{"compound": "monoclinic NaGeTaO₅", "space_group": "C2/c, no. 15", "method": "r²SCAN+rVV10", "enthalpy of formation [eV atom⁻¹]": -2.54}
{"compound": "SrCa2NAs", "space_group": "P4/mmm", "method": "PBEsol", "enthalpy of formation [eV atom⁻¹]": -1.07}